First-principles data

Formula	Space group	Method	Result
U4Re7Si6	Im-3m	r²SCAN	site moments (U) 0.75 μB
SrLaBi	P4/nmm	r²SCAN+rVV10	site moments (Sr) 0.04 μB; site moments (La) -0.10 μB
SrCoZnGa2	P4/mmm	r²SCAN	site moments (Sr) 0.09 μB; site moments (Co) 0.85 μB
Tl3Cr2UTe6	C2/m	r²SCAN+rVV10	site moments (Cr) 3.42 μB; site moments (U) 2.45 μB